Crystal	Symmetry	Method	Remark	Result
Ba4F4ICl3	I4mm	SevenNet-l3i5 (machine-learned potential)	-	cell volume V 628.1 Å³; number of atoms in the cell 24; volume per atom 26.17 Å³
SnPbSTe	R3m	rev-vdW-DF2	-	volume of the conventional unit cell (hexagonal axes, Z = 3) 349.0 Å³
MnFe3Pd	I4mm	DFT (r2SCAN)	-	unit cell volume 130.4 Å³; number of formula units Z 2; volume per atom 13.04 Å³
Sc8SnBi3	I4mm	DFT-PBEsol	-	unit cell volume (Z = 2) 565.3 Å³
TiO2	P6222	hybrid DFT (HSE06)	-	cell volume (Z = 3) 175.7 Å³
LiVSeS	P63mc	DFT (r2SCAN)	-	conventional cell volume 130.9 Å³; number of atoms in the cell 8
Mn3CoC	Pm-3m	DFT (r2SCAN)	-	volume of the unit cell (Z = 1) 59.50 Å³
Cd3HgMn2Te6	P3m1	SCAN+rVV10	not the ground state	unit-cell volume (12 atoms) 398.6 Å³; volume per atom 33.21 Å³
NiAlGe	P4/nmm	MACE-MPA-0 (machine-learned potential)	-	volume of the conventional unit cell 87.55 Å³; number of atoms in the cell 6; volume per atom 14.59 Å³
ZrFeCo4	F-43m	EAM (force field)	-	unit cell volume (Z = 4) 301.3 Å³; volume per atom 12.55 Å³
PbCdTe2O6	Pm	DFT-PBEsol	-	unit cell volume (Z = 1) 160.7 Å³
In5GaS8	I-4	hybrid DFT (HSE06)	-	unit cell volume 656.3 Å³; number of formula units Z 2
Ga2SeS	P3m1	PBE+D3(BJ)	-	cell volume V (8 atoms) 184.7 Å³
Ca2CrVO6	P21/c	r2SCANh	-	unit cell volume 210.6 Å³; number of formula units Z 2
Ca2HfTiO6	I4/m	DFT-PBEsol	-	volume of the unit cell 238.3 Å³; number of formula units Z 2
pyrochlore Cd2Re2O7	-	revPBE+D3	-	cell volume V 1094 Å³; number of atoms in the cell 88; volume per atom 12.43 Å³
VPt4	I4/m	HSEsol	-	unit cell volume (Z = 2) 142.9 Å³; volume per atom 14.29 Å³
Li2FeBr4	Cmmm	r2SCAN+U	-	unit cell volume (Z = 2) 328.3 Å³; volume per atom 23.45 Å³
perovskite-type PrRh3B	-	DFT (r2SCAN)	-	cell volume (5 atoms) 76.55 Å³
BaIn2Ge2	P-3m1	DFT-PBEsol	-	unit cell volume (5 atoms) 138.1 Å³; volume per atom 27.61 Å³
Ag2ZnSnS4	I-42m	DFT (r2SCAN)	-	cell volume V 366.6 Å³; number of atoms in the cell 16
NaLuO2	R-3m	DFT (r2SCAN)	-	unit cell volume (hexagonal axes, Z = 3) 156.6 Å³
ThAgIn	P63mc	DFT-PBE	-	volume of the conventional unit cell 322.9 Å³; number of formula units Z 4; volume per atom 26.91 Å³
BiAsO3	P21/m	r2SCAN+D4	-	unit cell volume 141.0 Å³; number of formula units Z 2
Tl2Ti3O7	P21/m	DFT (r2SCAN)	-	unit cell volume (Z = 2) 351.1 Å³
Ca2MgNAs	P4/mmm	DFT (LDA)	-	volume of the conventional unit cell 91.81 Å³; number of atoms in the cell 5; volume per atom 18.36 Å³
Y4NiS3	R-3m	DFT (r2SCAN)	-	unit cell volume (hexagonal axes) 516.5 Å³; number of formula units Z 3
Nb3Au2	I4/mmm	DFT (r2SCAN)	-	unit cell volume 176.9 Å³; number of atoms in the cell 10
Sb3Ga2N4As	R3m	r2SCAN+SOC	-	conventional cell volume (hexagonal axes) 575.9 Å³; number of atoms in the cell 30
LaThB4C2	R-3m	DFT (r2SCAN)	-	cell volume V (hexagonal axes, Z = 9) 913.0 Å³; volume per atom 12.68 Å³
Mg2CdHgSe4	Pm	DFT (LDA)	-	unit-cell volume 216.9 Å³; number of formula units Z 1; volume per atom 27.11 Å³
Ti2SiN	R-3m	HISS	-	cell volume V (hexagonal axes, 12 atoms) 146.4 Å³